CaGdCuTeSe₂ [Cmcm]; r2SCAN+rVV10; cell volume V 613.7 Å³; number of atoms in the cell 24
HfNb₂N₃ [P3̄m1]; PBEsol; volume of the unit cell (Z = 1) 64.54 Å³
CdAs2 [P41212]; r2SCAN+rVV10; unit-cell volume (24 atoms) 648.2 Å³
Sn₂Ta₂O₇ [Fd3̄m]; r²SCAN; conventional cell volume 1201 Å³; number of atoms in the cell 88
PdGaO₂ [P6₃/mmc]; AM05; volume of the unit cell 89.90 Å³; number of atoms in the cell 8; volume per atom 11.24 Å³
EuTa₂O₆ [P4/mmm]; PET-OMat-S (machine-learned potential); unit cell volume (Z = 1) 126.2 Å³
AlB2-type scandium diboride; PBE; unit cell volume 30.20 Å³; number of formula units Z 1
Cs₂HfO₃ [Cmcm]; r²SCAN; unit cell volume 516.7 Å³; number of atoms in the cell 24; volume per atom 21.53 Å³
Ge₄SO₇ [R3]; PBEsol; cell volume (hexagonal axes, 36 atoms) 358.5 Å³
Hg₃SnF₆ [P1̄]; r2SCAN+rVV10; conventional cell volume (Z = 2) 341.0 Å³; volume per atom 17.05 Å³
SrTiSiO₅ [C2/c]; r²SCAN; cell volume V (32 atoms) 389.4 Å³
BiSb3Te6 [R3m]; r2SCAN+rVV10; volume of the unit cell (hexagonal axes) 1007 Å³; number of atoms in the cell 30; volume per atom 33.56 Å³
Sc2S [P4/nmm]; TM; unit cell volume (Z = 2) 121.5 Å³
Ta₂OsHg [P4/nmm]; r²SCAN; cell volume 142.2 Å³; number of atoms in the cell 8
ordered InP₀.₈As₀.₂ [I4̄m2]; PBE; conventional cell volume 541.1 Å³; number of atoms in the cell 20
Bi₆TeO₁₂ [R3̄]; r2SCAN+rVV10; cell volume (hexagonal axes) 874.4 Å³; number of atoms in the cell 57; volume per atom 15.34 Å³
NaPaO3 [R3c]; r2SCAN+rVV10; unit cell volume (hexagonal axes, 30 atoms) 436.8 Å³
Mg₃Pd₄Al₂ [P3̄m1]; PBEsol; unit cell volume 137.2 Å³; number of atoms in the cell 9
Bi₃Sb₃Te₄Se₂ [P3m1]; PBE+D3(BJ); cell volume (12 atoms) 368.6 Å³; volume per atom 30.72 Å³
Zr₃Cu₄Si₆ [I4/mmm]; r²SCAN; unit cell volume (Z = 2) 388.7 Å³
CoZrO₃ [R3c]; SevenNet-0 (machine-learned potential); unit cell volume (hexagonal axes) 360.0 Å³; number of formula units Z 6
Tm₅Bi₃ [Pnma]; r2SCAN+rVV10; cell volume V (Z = 4) 882.6 Å³
Cu3Au-type PdAu₃; RPBE; conventional cell volume 71.00 Å³; number of atoms in the cell 4
Cu₂MgI₄ [I4̄2m]; HSE06; unit-cell volume (14 atoms) 472.8 Å³
lithium zinc phosphide [F4̄3m]; r2SCAN0; conventional cell volume 185.8 Å³; number of formula units Z 4; volume per atom 15.48 Å³
chiolite Na₅Al₃F₁₄; revTPSS; unit cell volume (44 atoms) 525.8 Å³
SnGeTe₂ [R3̄m]; PBEsol; unit cell volume (hexagonal axes) 679.7 Å³; number of formula units Z 6
CaTiPd₆ [P4/mmm]; r²SCAN; unit cell volume 127.4 Å³; number of atoms in the cell 8
fcc cobalt; LDA; unit-cell volume 40.09 Å³; number of atoms in the cell 4
NiRh2O6 [P42/mnm]; r2SCAN+U; unit cell volume (18 atoms) 181.6 Å³
L12 NiPt₃; r2SCAN+rVV10; cell volume V 56.51 Å³; number of atoms in the cell 4
Gd₄GaSbS₉ [Aea2]; r2SCAN+D4; conventional cell volume (120 atoms) 2665 Å³